DFT results

| Crystal | Symmetry | System | Method | Result |
|---|---|---|---|---|
| Sr2InTaO6 | P21/c | Mg on In's site | r2SCAN with HSE06 band edges | N$_{unpaired}$ (q = +2) 1; N$_{unpaired}$ (q = +1) 0.00; N$_{unpaired}$ (q = 0) 1; N$_{unpaired}$ (q = -1) 0.00 |
| PbBa$_2$S$_3$ | P-3m1, trigonal | - | PBEsol | lowest optical-branch frequency at the BZ center (negative for an imaginary mode) 37.98 1/cm |